First-principles data

compound & space group & method & result \\
\hline
IrB3 & P63/mmc & r2SCAN & free-carrier plasma energy without interband screening 7.19 eV; minimum unscreened ħω_p over polarizations 5.00 eV; LSPR quality factor −ε′/ε″ (λ = 633 nm) 0.53; fraction of incident sunlight absorbed by an opaque specimen 43 %; hyperbolic spectral bandwidth Δ(ħω) 0.00 eV \\
MoSi2-type PdZr2 & - & r2SCAN & free-carrier plasma energy without interband screening 4.57 eV; minimum unscreened ħω_p over polarizations 4.31 eV; position of the lowest plasmon resonance 12.82 eV; LSPR quality factor −ε′/ε″ (λ = 633 nm) 0.25; fraction of incident sunlight absorbed by an opaque specimen 38 %; visible transmittance T_vis at a film thickness of 10 nm 18 % \\